Calculated properties

TiMnC (No. 189) | DFT (r2SCAN) | E_above_hull: 229 meV per atom | cohesion energy: 5.60 eV/atom | DOS(EF): 0.27 per eV per atom | unrenormalised electronic heat capacity coefficient: 1.89 mJ/(mol K²) | density ρ: 6.64 g/cm3